At the DFT-PBEsol level, Pd$_{7}$Co (I4/mmm, No. 139) shows a resistivity at 300 K with current parallel to a of 6.1 micro-ohm cm and a c-axis resistivity at 300 K of 7.1 micro-ohm cm.

At the DFT (LDA) level, Li2O (P42/mnm) shows a calculated lowest direct bandgap of 3.423 eV.